We ran r2SCAN+rVV10 on PmP2O6Br [C2/m, No. 12] and found that its unit cell volume is 685.6 Å³ and its number of formula units Z is 4.
We ran RPBE on Ti4GaC2Bi [P-6m2] and found that its cell volume is 122.3 Å³ and its number of atoms in the cell is 8.
We ran r²SCAN on SrAgGaF6 [P-31c, No. 163] and found that its volume of the unit cell (Z = 2) is 261.9 Å³ and its volume per atom is 14.55 Å³.
When HfZrCN [Pmm2, No. 25] is calculated with r2SCAN-L, the unit cell volume (8 atoms) is 98.43 Å³.
When YIrTe [F-43m, No. 216] is calculated with r2SCAN+rVV10, the volume of the conventional unit cell (12 atoms) is 275.2 Å³ and the volume per atom is 22.93 Å³.
When Ca2Ni3 [P-3m1] is calculated with SevenNet-l3i5 (machine-learned potential), the conventional cell volume is 113.3 Å³ and the number of atoms in the cell is 5.
We ran r²SCAN on PtNi3Si4 [P2_1/m, No. 11] and found that its cell volume V is 203.5 Å³, its number of atoms in the cell is 16 and its volume per atom is 12.72 Å³.
When TiTa4N6 [P6_322, No. 182] is calculated with r²SCAN, the unit-cell volume (Z = 2) is 237.8 Å³.
We ran DFT-LDA on SrFI [P4/nmm] and found that its volume of the unit cell (Z = 2) is 146.9 Å³ and its volume per atom is 24.48 Å³.
We ran r²SCAN on InAsO3 [R3m, No. 160] and found that its unit cell volume (hexagonal axes) is 233.7 Å³, its number of formula units Z is 3 and its volume per atom is 15.58 Å³.
We ran GGA-PBEsol on NaYNi4Si2 [P-6m2] and found that its unit cell volume is 129.0 Å³, its number of formula units Z is 1 and its volume per atom is 16.13 Å³.
When Ge5C3 [Amm2, No. 38] is calculated with LAK, the cell volume V is 251.0 Å³ and the number of formula units Z is 2.